First-principles data

[r²SCAN+rVV10] K2Mg2SeS2 (#12): field gradient Vzz (K) = 2.98 ×10²¹ V/m², field gradient's asymmetry (K) = 0.29, quadrupole coupling size (K) = 4.34 MHz, highest NQR line (K) = 2.20 MHz, field gradient Vzz (Mg) = 0.72 ×10²¹ V/m², field gradient's asymmetry (Mg) = 0.66
[r²SCAN+SOC] Co2Si3 (#116): spin magnetisation = 0.20 T
[r²SCAN+SOC] NaSc(BH4)4 (Cmcm): valence spin splitting = 0.00 meV, valence spin splitting coefficient α = 0.00 eV Å, conduction spin splitting = 0.00 meV, conduction spin splitting coefficient α = 0.00 eV Å
[r²SCAN+U] Nb3VO5 (#2): computed band gap = 0.00 eV
[r²SCAN] ordered Zr0.5Ti0.5As (#186): field gradient Vzz (Zr) = -2.82 ×10²¹ V/m², field gradient's asymmetry (Zr) = 0.00, quadrupole coupling size (Zr) = 12.0 MHz, highest NQR line (Zr) = 3.60 MHz, field gradient Vzz (Ti) = -1.96 ×10²¹ V/m², field gradient's asymmetry (Ti) = 0.00
[r²SCAN+rVV10] GeSb (#12): hole density of states mass = 0.63 m_e, effective density of valence states at 300 K = 1.3e+19 per cm³, distance to the next valence band = 0.27 eV
[r²SCAN] LiMg3(PO4)(P2O7) (#62): shear modulus = 56.2 GPa, Young's modulus = 140 GPa, Poisson ratio = 0.25, density = 2.92 g/cm³, hydrostatic bulk modulus = 90.4 GPa, universal anisotropy index = 0.23
[r²SCAN+rVV10] La6NiOs2Br3 (#12): volume = 28.9 Å³ per atom